tetragonal Mn3Rh4Sn (I4/mmm) was studied in r²SCAN, where its volume of the conventional unit cell (Z = 2) equals 234.2 Å³.